First-principles data

monoclinic RhFeP2 in P2_1/m | PBEsol+DMFT | calculated band-gap energy: 0.0 eV